Calculated properties

r²SCAN gives CGaMoTi (space group #186) a states at the Fermi level of 0.41 per eV per atom. r²SCAN predicts that Sr2CaPt4Ga3 (space group P-4m2) has a states at the Fermi level of 0.49 per eV per atom. r2SCAN+U gives Mn2O8Sr3Y (space group #38) a states at the Fermi level of 0.052 per eV per atom. r²SCAN gives LaPPd2Si (space group #107) a states at the Fermi level of 0.38 per eV per atom. r²SCAN gives Cu6O8Zn (space group #225) a states at the Fermi level of 0.20 per eV per atom. r²SCAN gives HfZrRh (space group Cmcm) a states at the Fermi level of 0.69 per eV per atom. r²SCAN predicts that BiZrIrO6 (space group P-31c) has a states at the Fermi level of 0.27 per eV per atom. r²SCAN gives MgO12Zr6 (space group #148) a states at the Fermi level of 0.20 per eV per atom. r²SCAN gives Ag8As (space group I4/mmm) a states at the Fermi level of 0.28 per eV per atom. r2SCAN+rVV10 predicts that BiIn (space group #129) has a states at the Fermi level of 0.23 per eV per atom. r²SCAN predicts that GeNi (space group #12) has a states at the Fermi level of 0.35 per eV per atom. r²SCAN predicts that Nb2Si4V3 (space group #14) has a states at the Fermi level of 0.69 per eV per atom. r²SCAN gives Mg2InTi3S8 (space group R-3m) a states at the Fermi level of 0.13 per eV per atom. r²SCAN predicts that Cu3Ga4IrY2 (space group #115) has a states at the Fermi level of 0.46 per eV per atom. r²SCAN gives Nb5O9 (space group #2) a states at the Fermi level of 0.18 per eV per atom. r²SCAN predicts that BiSn3Ta12 (space group #47) has a states at the Fermi level of 0.97 per eV per atom. r²SCAN gives AlLi2MgPd4 (space group #166) a states at the Fermi level of 0.30 per eV per atom. r²SCAN predicts that Al2O9Sr3Ta (space group #164) has a states at the Fermi level of 0.22 per eV per atom. r²SCAN predicts that BiOSe2Te (space group #129) has a states at the Fermi level of 0.14 per eV per atom. r²SCAN gives Rh2SiSr2 (space group #15) a states at the Fermi level of 0.53 per eV per atom. r²SCAN gives AlRh7 (space group #225) a states at the Fermi level of 0.88 per eV per atom. r²SCAN gives BaRhZn3 (space group #74) a states at the Fermi level of 0.41 per eV per atom. r²SCAN predicts that SbZr (space group #63) has a states at the Fermi level of 0.63 per eV per atom. r²SCAN gives CaIrPtSi2 (space group #119) a states at the Fermi level of 0.33 per eV per atom. r²SCAN predicts that Ga2LaNi5 (space group #71) has a states at the Fermi level of 0.53 per eV per atom. r²SCAN gives Mg7Zr2 (space group #162) a states at the Fermi level of 0.47 per eV per atom. r²SCAN predicts that C2CsO6Sr (space group #15) has a states at the Fermi level of 0.45 per eV per atom. r²SCAN predicts that GeMg2Rh3 (space group #65) has a states at the Fermi level of 0.22 per eV per atom. r²SCAN predicts that Ga2In5Sn4 (space group #10) has a states at the Fermi level of 0.44 per eV per atom. r²SCAN predicts that Be22W (space group #227) has a states at the Fermi level of 0.16 per eV per atom. r²SCAN predicts that Mg2Au2Bi (space group P4/mbm) has a states at the Fermi level of 0.33 per eV per atom. r²SCAN predicts that Ge6LaMn6 (space group #38) has a states at the Fermi level of 0.35 per eV per atom.